DFT results

Within DFT-LDA, VZrTiN3 [I4mm, tetragonal] (in the HfZrTiN3 lattice) is found to have a computed band gap of 0.00 eV.
Within r2SCAN+rVV10 with independent particles and HSE06's gap, BaP2 [P21/c] is found to have an ion-clamped dielectric constant within the independent-particle approximation (IPA) of 9.35, a difference in optical absorption threshold between polarizations of 0.50 eV, a theoretical maximum solar cell efficiency for a film 500 nm thick of 25.5 % and a linear absorption coefficient at a wavelength of 589 nm of 15.76 per μm.
Within r2SCAN meta-GGA, La4Ac2O6Te3 [I4/mmm, tetragonal] is found to have an enthalpy of formation of -3.29 eV atom⁻¹.
Within r2SCAN meta-GGA, beryllium phosphorus nitride [Fd-3m, cubic] (remark: without LO-TO splitting) is found to have a highest-frequency Γ mode without LO–TO splitting of 977 cm^-1.
Within r2SCANh, cobalt trifluoride [C222_1, orthorhombic] is found to have a site magnetic moment (max.) of 3.11 μ_B, a magnetic polarization J of 0.00 T and a magnetic energy difference ΔE = E_other − EFM (lowest-energy other order) of -107 meV per magnetic atom. Measurements on CoF3 (rhombohedral VF3 type, R-3c) find an ordered moment of 4.4 μB (for Co, neutron diffraction).
Within PBE+D3(BJ), a sheet of InTe [P-6m2] (1 layer) is found to have a cleavage energy of 0.31 J/m2.
Within r2SCAN+rVV10, silver nitrate [R3c, rhombohedral] is found to have a calculated density of 4.70 g/cm^3, an energy relative to competing phases of -63 meV per atom and an atomization energy per atom of 3.64 eV atom⁻¹. In the lab, AgNO3 (orthorhombic, Pbca) shows a density of 4352 kg/m³ (293 K).
AgPTe2 [R-3m] was studied in r2SCAN, from the optical spectrum, where its ωp,intra equals 4.46 eV.
Within r2SCAN meta-GGA, Cs2AgH3 [P21/c] is found to have a volume per atom of 26.9 Å3/atom.
lithium aluminum telluride [Cc, monoclinic] was studied in r2SCAN+rVV10, where its calculated density equals 4.04 g/cm^3 and its atomization energy per atom equals 3.42 eV atom⁻¹.
Within DFT (PBE), c-boron phosphide is found to have a hole eff. mass (directional harmonic avg.) of 0.281 m₀.
tetragonal strontium titanate was studied in DFT-LDA, where its enthalpy of formation equals -3.54 eV atom⁻¹. In experiments on SrTiO3 (Pm-3m), the formation enthalpy is -1680.7 kJ/mol, or -3.4839 eV/atom (298 K).